Computed values

PET-MAD-S 1.6 (machine-learned potential) gives CsIrS2 [P63/mmc] a volume per atom of 22 A^3/atom.
r²SCAN predicts that monoclinic Au2 Ga1 Sr2 [#12] has an electronic density of states N(E_F) with SO coupling of 0.63 per eV per atom.
r²SCAN gives hexagonal Ag3 Ba1 Mg1 [#194] an electron occupation of the 5p subshell per barium atom of 6.0, a centroid of the occupied Ba 5p PDOS (E_F = 0) of -13.98 eV, an electron occupation of the 4d subshell per silver atom of 9.9 and a centroid of the occupied Ag 4d PDOS (E_F = 0) of -4.89 eV.
r²SCAN gives NbRuCo [P63/mmc] an optical reflectance for 589 nm light of 61.24 %, a refractive index at a wavelength of 589 nm of 5.505, an extinction coefficient κ (λ = 589 nm) of 3.807, a refractive index at a wavelength of 193 nm of 1.137 and an extinction coefficient κ (λ = 193 nm) of 2.962.
r²SCAN predicts that hexagonal Ho5 Pt3 [#193] has a Ho 5d partial density of states at the Fermi level per eV per Ho atom of 0.98 and a Pt 5d partial density of states at the Fermi level per eV per Pt atom of 0.14.
HSE06 + SOC predicts that holes in Ti3Ni4Bi2Sb2 [I-42m] has a maximum PF/τ at 300 K of 8.9 ×10¹⁰ W/(m K² s), a maximum PF/τ at 600 K of 20 ×10¹⁰ W/(m K² s) and a maximum PF/τ at 900 K of 34 ×10¹⁰ W/(m K² s).
r2SCAN+rVV10 gives monoclinic Al1 Se4 Te1 [#10] a volume per atom of 25 A^3/atom.
r2SCAN with HSE06 band edges gives orthorhombic ZnSO₄ (zinc sulphate) [#62] (remark: only lower bounds; By its imaginary polar vibration the perfect crystal would distort at 0 K, and these numbers are for the undistorted form) a p-type Fermi-level pinning energy relative to the valence band maximum of 1.49 eV and an n-type doping limit (E_CBM − E_F) of 2.41 eV.
r²SCAN predicts that monoclinic Ba1 Cu2 F8 [#5] has a wavenumber of the most intense Raman band of 91 cm-1, a percentage contribution of the strongest mode to the total integrated Raman intensity of 24, a scattering efficiency of the most intense Raman band of 15000 ×10⁻⁹ per cm per sr, a total Raman scattering efficiency of 64000 ×10⁻⁹ per cm per sr and an average ion-clamped dielectric constant of 3.50.
OFR2 gives cubic Li1 Pt2 [#227] a formation energy per atom of -0.4 eV/atom.
r²SCAN gives LaScAgZn [F-43m] a bare Drude plasma energy of 3.77 eV, a ħω of the lowest plasmon of 4.78 eV, an energy width of the transparent range above the plasmon of 0.00 eV, a plasmonic quality factor −ε_1/ε_2 at 633 nm of 0.46, a solar absorptance α_s (opaque) of 43 % and a visible light transmission (VLT) through a 10 nm film of 46 %.
r²SCAN predicts that orthorhombic Mg5 Sb4 [#64] has an average Bader charge of Mg of 1.57 e and an average Bader charge of Sb of -1.97 e.
HSE predicts that Yᵢ in orthorhombic BaY₂O₄ (barium yttrium oxide) [#62] (remark: further charges may be stable) has a zero-phonon line for hole capture in charge state +2 of 4.43 eV, a relaxation energy for hole capture in charge state +2 of 0.86 eV, a mean phonon energy ħω for hole capture at q = +2 of 52 meV, a lower bound to the Huang-Rhys S factor for hole capture at a centre in charge state +2 of 16.6, a classical barrier for nonradiative hole capture in charge state +2 of 3.68 eV and a peak emission energy E_em for hole capture at charge +2 (if radiative) of 3.56 eV.
r2SCAN+rVV10 predicts that rhombohedral As1 Mg1 Se3 [#148] has a ⟨V_Bader⟩(Mg) of 6.2 Å3, a ⟨V_Bader⟩(As) of 17.8 Å3 and a ⟨V_Bader⟩(Se) of 33.4 Å3.
PET-OMat-S (machine-learned potential) gives monoclinic Cl6 Na2 Pu1 [#12] a volume per atom of 32 A^3/atom.
G0W0 with spin-orbit coupling gives orthorhombic As4 S3 Se3 [#26] a calculated band-gap energy of 1.3 eV. As measured, As4 S3 Se3 (amorphous) has an optical gap of 2.0 eV.
r2SCAN+rVV10 with HSE06 band edges predicts that the I-42m Cu₂CdSnTe₄(001)/Fm-3m Mg₂Ge(110) interface has a barrier height for holes going from Cu₂CdSnTe₄ to Mg₂Ge of -0.18 eV and a barrier height for electrons going from Mg₂Ge to Cu₂CdSnTe₄ of -0.09 eV.
r²SCAN gives cubic K3 O12 Rb1 Ta4 [#229] a volume per atom of 13 A^3/atom.
r²SCAN predicts that the (111) surface of orthorhombic Ba₂Fe₂O₅ (dibarium ferrite) [#40] has a surface energy γ of 0.8 J/m2.
r2SCAN+rVV10 gives ZrSe2 [R-3m] a G of 16.7 GPa, a Young's modulus E of 42.8 GPa, a Poisson's coefficient ν of 0.28, a density of 5.23 g/cm³, a B of 26.6 GPa and a universal anisotropy factor A_U of 11. In the lab, ZrSe2 (P-3m1) shows a density of 5.47 g/cm³.
strained cells' stresses (r2SCAN) gives monoclinic S1 Se2 [#14] (temperature: 900, bands: hse06, carriers: electrons, doping: 19) a longitudinal elastic modulus (AMSET input) of 21 GPa.
HSE gives the (01-120) surface of CdIn4As4S [R3m] (ending in CdIn4As4S over CdIn4As4S, from the bulk band edges) a surface electron affinity χ of 4.8 eV.
r2SCAN+rVV10 with HSE06 band edges gives the Fm-3m NaBr(100)/P-4m2 InGaSb₂(001) [zincblende (100)] interface a barrier height for holes going from NaBr to InGaSb₂ of -3.37 eV and a barrier height for electrons going from InGaSb₂ to NaBr of 1.86 eV.
r2SCAN+U gives rhombohedral iron trifluoride a mean atomic spin moment of iron including its induced spin density of 5 μ_B.